Simulation summary

Q: What does DFT (r2SCAN) give for Ga5Ge2 (No. 123)?
A: The unit cell volume is 131.7 Å³, the number of formula units Z is 1 and the volume per atom is 18.82 Å³.

Task: estimate the DFT (r2SCAN) result for ordered Ge0.5SiSn0.5C (No. 156).
Answer: volume of the unit cell 93.35 Å³, number of atoms in the cell 6 and volume per atom 15.56 Å³

Task: estimate the r2SCAN+rVV10 result for AgCu2AsTe4 (I-42m).
Answer: unit cell volume 440.5 Å³, number of atoms in the cell 16 and volume per atom 27.53 Å³

Task: estimate the r2SCAN+rVV10 result for K2Ag4Te2Se (No. 12).
Answer: unit-cell volume (Z = 4) 967.0 Å³ and volume per atom 26.86 Å³

Task: estimate the DFT (r2SCAN) result for MnCoPd2Pt8 (No. 107).
Answer: unit cell volume (Z = 2) 356.7 Å³

Task: estimate the DFT (r2SCAN) result for AlVO4 (No. 2).
Answer: unit cell volume (12 atoms) 110.9 Å³

Q: What does SevenNet-0+D3(BJ) (machine-learned potential) give for BiCuO2 (No. 12)?
A: The unit-cell volume (8 atoms) is 137.6 Å³ and the volume per atom is 17.20 Å³.

Q: What does PET-OMAD-S (machine-learned potential) give for CaAg5 (No. 216)?
A: The cell volume V (Z = 4) is 460.2 Å³.

Q: What does LAK give for Al5BSb6 (No. 156)?
A: The cell volume V (12 atoms) is 346.7 Å³.

Q: What does DFT (r2SCAN) give for ZnGaSn (No. 69)?
A: The unit-cell volume (Z = 8) is 492.7 Å³ and the volume per atom is 20.53 Å³.

Task: estimate the r2SCAN+SOC result for Zn3Al (No. 166).
Answer: unit-cell volume (hexagonal axes) 177.8 Å³ and number of atoms in the cell 12

Task: estimate the DFT (r2SCAN) result for Ti5Mn4Fe (No. 123) (remark: doubtful).
Answer: cell volume V 135.9 Å³ and number of atoms in the cell 10

Q: What does PET-OMat-S+D3(BJ) (machine-learned potential) give for InGa4As5 (No. 82)?
A: The unit cell volume is 479.7 Å³ and the number of formula units Z is 2.

Q: What does DFT-PBEsol give for CsK2 (No. 194)?
A: The cell volume V is 846.5 Å³ and the number of atoms in the cell is 12.

Task: estimate the DFT (r2SCAN) result for Ca5Ge3O11 (P-1).
Answer: unit cell volume 519.5 Å³ and number of atoms in the cell 38

Q: What does PET-OMat-S (machine-learned potential) give for ordered Hf0.5Zr0.25Ti0.25O2 (No. 8)?
A: The cell volume V is 327.8 Å³ and the number of atoms in the cell is 24.